Simulation summary

BaSrTi2O6 in P4/mmm | LDA | unit cell volume (10 atoms) 119.0 Å³ | volume per atom 11.90 Å³
orthorhombic Tl2ZrO3 in No. 62 | r²SCAN | unit cell volume (24 atoms) 468.2 Å³ | volume per atom 19.51 Å³
C6H2ClLi2N9 in P1 | r²SCAN+rVV10 | unit-cell volume 419.2 Å³ | number of atoms in the cell 40
K2NpPuO6 in Fm-3m | r²SCAN | unit cell volume 627.2 Å³ | number of formula units Z 4 | volume per atom 15.68 Å³
rock-salt ZrN in No. 225 | GGA-PBE | conventional cell volume (Z = 4) 97.64 Å³
rhombohedral LuBi(BO3)2 in No. 148 | HSE | unit-cell volume (hexagonal axes) 364.8 Å³ | number of formula units Z 3
cubic LiBe4Zn in No. 216 | r²SCAN | volume of the conventional unit cell (24 atoms) 231.4 Å³
tetragonal GeSi7 in No. 115 | GGA-PBEsol | volume of the conventional unit cell 162.6 Å³ | number of formula units Z 1
trigonal GeAs4STe6 in No. 164 | r²SCAN+rVV10 | cell volume V 321.2 Å³ | number of formula units Z 1
hexagonal Cd2TeSe in No. 186 | Stillinger-Weber (force field) | volume of the unit cell 245.8 Å³ | number of formula units Z 2 | volume per atom 30.73 Å³
c-HfO2 | PET-MAD-S 1.6+D3(BJ) (machine-learned potential) | unit-cell volume 128.2 Å³ | number of formula units Z 4 | volume per atom 10.69 Å³
hexagonal SbS in No. 186 | rVV10 | unit cell volume 120.4 Å³ | number of formula units Z 2 | volume per atom 30.11 Å³
tetragonal MnTe in No. 129 | rVV10 (remark: not the ground state) | unit-cell volume (Z = 2) 91.16 Å³ | volume per atom 22.79 Å³
Nb2N in I41/amd | SevenNet-l3i5 (machine-learned potential) (remark: doubtful: it relaxed to a cell whose proportions differ from the given one's by over 8%) | unit cell volume (12 atoms) 166.3 Å³
trigonal MgHgTe2 in No. 156 | r²SCAN+D4 | cell volume (4 atoms) 136.9 Å³
monoclinic GeSbAs2 in No. 8 | PET-OMAD-S (machine-learned potential) | unit-cell volume 179.1 Å³ | number of formula units Z 2
tetragonal LiAgCu2Cl4 in No. 121 | r²SCAN | volume of the conventional unit cell (16 atoms) 338.1 Å³
orthorhombic SnGeO4 in No. 65 | r²SCAN | volume of the conventional unit cell (12 atoms) 128.7 Å³ | volume per atom 10.72 Å³
rhombohedral TiNb3CN3 in No. 160 | PET-MAD-S 1.6 (machine-learned potential) | volume of the conventional unit cell (hexagonal axes) 256.3 Å³ | number of atoms in the cell 24
Mg3SbN in Pm-3m | r²SCAN+rVV10 | volume of the conventional unit cell 81.15 Å³ | number of formula units Z 1 | volume per atom 16.23 Å³
tetragonal K2MgGeTe4 in No. 121 | r²SCAN | unit cell volume 538.4 Å³ | number of atoms in the cell 16
MnP-type CoP | PBEsol, at 300 K with vibrations, on the crystal relaxed again in that | volume of the conventional unit cell 89.44 Å³ | number of atoms in the cell 8 | volume per atom 11.18 Å³
C22H16N2 in P21/c | HSE06+D3 | unit cell volume (Z = 2) 815.8 Å³
Cd3ZnSe4 in P-43m | PBEsol+D3 | conventional cell volume (8 atoms) 205.5 Å³